{"formula": "YInSe", "sg": "P4/nmm", "xc": "r2SCAN+rVV10", "magnetic moment [μB/formula unit]": 0.00}
{"formula": "Ag1 F6 Ge1 Na1", "sg": "P-31c", "xc": "HSE06", "magnetic moment [μB/formula unit]": 0.00}
{"formula": "RbCoGaF6 (rubidium cobalt gallium fluoride)", "sg": "P-31m", "xc": "MGGAC", "remark": "another spin order may be lower", "magnetic moment [μB/formula unit]": 3.22}
{"formula": "RuPt2AgRh4", "sg": "R-3m", "xc": "r2SCAN", "remark": "another spin order may be lower", "magnetic moment [μB/formula unit]": 4.99}
{"formula": "Nb5ReNi2B6 (niobium rhenium nickel boride)", "sg": "Amm2", "xc": "r2SCAN", "magnetic moment [μB/formula unit]": 0.00}
{"formula": "GaTaO4 (gallium tantalum oxide)", "sg": "I41md", "xc": "r2SCAN", "magnetic moment [μB/formula unit]": 0.00}
{"formula": "Ti-W-Cu compound TiWCu", "sg": "P4/nmm", "xc": "PBEsol", "magnetic moment [μB/formula unit]": 0.00}
{"formula": "MnRuBi2P2", "sg": "Pm", "xc": "v2-sregTM", "remark": "another spin order may be lower", "magnetic moment [μB/formula unit]": 3.15}
{"formula": "Nb2TiVO8 (niobium titanium vanadium oxide)", "sg": "Cm", "xc": "HSE06+D3(BJ)-ATM", "remark": "another spin order may be lower", "magnetic moment [μB/formula unit]": 2.03}
{"formula": "Zn(C4H6N2)(HPO3)", "sg": "P21/c", "xc": "r2SCAN+rVV10", "magnetic moment [μB/formula unit]": 0.00}
{"formula": "IrNiO4", "sg": "I41md", "xc": "r2SCAN", "magnetic moment [μB/formula unit]": 1.01}
{"formula": "Ge2 Se5 Sr2", "sg": "P21/c", "xc": "r2SCAN+rVV10", "magnetic moment [μB/formula unit]": 0.00}